With r2SCAN+rVV10, we obtain for Rb3CePu3S8 (space group R-3m, No. 166) a spin polarisation of current of 100 %.
With r2SCAN+rVV10, we obtain for CePuPBr2 (space group P3m1) a spin polarisation of current of -67 %.
With r2SCAN+U+rVV10, we obtain for Rb6Mn2CrCl12 (space group I4/mmm, No. 139) a spin polarisation of current of 100 %.
Calculations on K3CaPu2O6 (space group C2/m, No. 12) with r2SCAN+U yield a spin polarisation of current of 100 %.